{"formula": "sodium(110)/niobium phosphide (001) junction, lattice match 4", "xc": "r2SCAN+rVV10", "shortest interatomic distance across the interface [Å]": 3.25}
{"formula": "F-43m NiMnSb(110) on I-42d AgGaSe2(101)", "xc": "r2SCAN+rVV10", "shortest interatomic distance across the interface [Å]": 2.35, "interfacial dipole shift [eV]": -0.23}
{"formula": "Y₅Ge₃(101̄0)/cubic boron nitride (110) junction", "xc": "r2SCAN+rVV10", "shortest interatomic distance across the interface [Å]": 2.26, "interfacial dipole shift [eV]": -1.30}
{"formula": "scandium disilicate (110)/silicon(111) junction", "xc": "r2SCAN+rVV10", "shortest interatomic distance across the interface [Å]": 1.71}
{"formula": "titanium nitride (100)/potassium bismuth sulfide (101̄4) junction", "xc": "r2SCAN+rVV10", "shortest interatomic distance across the interface [Å]": 2.46, "interfacial dipole shift [eV]": -0.596}
{"formula": "Zr₃O(0001)/Bi₂MoO₆(120) junction", "xc": "r2SCAN+rVV10", "shortest interatomic distance across the interface [Å]": 1.95, "interfacial dipole shift [eV]": -0.30}
{"formula": "PrPt₂(110)/yttrium fluoride (010) junction", "xc": "r2SCAN+rVV10", "shortest interatomic distance across the interface [Å]": 2.40, "interfacial dipole shift [eV]": -0.77}
{"formula": "Fd-3m LaMg2(111) on P63/mmc MoTe2(0001)", "xc": "r2SCAN+rVV10", "shortest interatomic distance across the interface [Å]": 3.19, "interfacial dipole shift [eV]": -1.10}
{"formula": "silver(111)/GST(0001) junction, lattice match 2", "xc": "r2SCAN+rVV10", "shortest interatomic distance across the interface [Å]": 2.79, "interfacial dipole shift [eV]": 0.457}
{"formula": "Fd-3m Ge(111) on P-3m1 CaZn2As2(0001)", "xc": "r2SCAN+rVV10", "shortest interatomic distance across the interface [Å]": 2.48}
{"formula": "P-3m1 TiTe2(0001) on F-43m ScPtSb(110)", "xc": "r2SCAN+rVV10", "shortest interatomic distance across the interface [Å]": 2.83, "interfacial dipole shift [eV]": 0.75}
{"formula": "P4/nmm ZrS(001) on P-1 HfZrO4(001) [baddeleyite (001)]", "xc": "r2SCAN+rVV10", "shortest interatomic distance across the interface [Å]": 2.16, "interfacial dipole shift [eV]": -0.289}
{"formula": "bismuth ferrite (112̄0)/copper niobium sulfide (110) junction", "xc": "r2SCAN+rVV10", "shortest interatomic distance across the interface [Å]": 1.93}
{"formula": "CuAl(001)/bismuth telluride (0001) junction", "xc": "r2SCAN+rVV10", "shortest interatomic distance across the interface [Å]": 2.51}
{"formula": "titanium aluminum carbide 312 (0001)/OsAl₂(001) junction", "xc": "r2SCAN+rVV10", "shortest interatomic distance across the interface [Å]": 2.55, "interfacial dipole shift [eV]": 1.41}
{"formula": "Ni₃Sn₄(201̄)/YCuS₂(001) junction", "xc": "r2SCAN+rVV10", "shortest interatomic distance across the interface [Å]": 2.30, "interfacial dipole shift [eV]": -0.17}
{"formula": "niobium-germanium(100)/hafnium disilicide (010) junction", "xc": "r2SCAN+rVV10", "shortest interatomic distance across the interface [Å]": 2.59}
{"formula": "diplatinum silicide (101)/strontium metasilicate (111̄) junction", "xc": "r2SCAN+rVV10", "shortest interatomic distance across the interface [Å]": 1.69, "interfacial dipole shift [eV]": 0.73}
{"formula": "Hf₃AlN(010)/niobium arsenide (001) junction", "xc": "r2SCAN+rVV10", "shortest interatomic distance across the interface [Å]": 2.87}
{"formula": "Fm-3m Ir(111) on R-3m KNdTe2(10-14), fit 2", "xc": "r2SCAN+rVV10", "shortest interatomic distance across the interface [Å]": 2.69, "interfacial dipole shift [eV]": 1.92}
{"formula": "YIr₂(111)/silicon disulfide (100) junction", "xc": "r2SCAN+rVV10", "shortest interatomic distance across the interface [Å]": 2.26}
{"formula": "Fm-3m Cu(100) on Ia-3 Ho2O3(110)", "xc": "r2SCAN+rVV10", "shortest interatomic distance across the interface [Å]": 2.01, "interfacial dipole shift [eV]": 2.16}
{"formula": "technetium(101̄0)/monoclinic hafnium oxide (111̄) junction", "xc": "r2SCAN+rVV10", "shortest interatomic distance across the interface [Å]": 2.05, "interfacial dipole shift [eV]": 0.438}
{"formula": "P63/mmc MnSb(10-11) on P4/nmm PrOBr(001)", "xc": "r2SCAN+rVV10", "shortest interatomic distance across the interface [Å]": 2.67, "interfacial dipole shift [eV]": 0.217}